{"formula": "Cu2CdSnS4", "sg": "Pmn21, no. 31", "case": "vacancy on the copper sublattice, under the most favorable growth conditions for the defect", "xc": "r²SCAN with HSE06 band edges", "formation energy with Fermi level at valence band top (charge 0) [eV]": 1.04, "formation energy with Fermi level at valence band top (charge -1) [eV]": 1.11}
{"formula": "defect chalcopyrite HgAl2Se4", "case": "vacancy on the aluminum sublattice, 2b position, fractional coordinates 0, 0, 0.5, optimal growth conditions for forming the defect", "xc": "r²SCAN with HSE06 band edges", "remark": "further charges may be stable", "formation energy with Fermi level at valence band top (charge -3) [eV]": 6.96}